First-principles data

We ran r2SCAN+rVV10 on K3Au3Bi2 in P63mc and found that its density is 6.71 g/cm³, its energy above competing phases is 60 meV/atom and its cohesive energy is 2.76 eV/atom.
When monoclinic BaNa4Te2 in P21/m is calculated with r2SCAN+rVV10, the density is 3.11 g/cm³, the energy above competing phases is 35 meV/atom, the cohesive energy is 2.72 eV/atom and the states at Fermi level is 0.15 per eV per atom.
When NiPdPtGe in Fmmm is calculated with DFT-r2SCAN, the density is 13.08 g/cm³, the cohesive energy is 4.91 eV/atom and the states at Fermi level is 0.23 per eV per atom.
When monoclinic ZnIBr in Cc is calculated with r2SCAN+rVV10, the density is 4.63 g/cm³, the energy above competing phases is 9 meV/atom and the cohesive energy is 2.37 eV/atom.